With r2SCAN meta-GGA, we obtain for orthorhombic CaLaO(BO3) in No. 62 a bulk modulus of 101 GPa.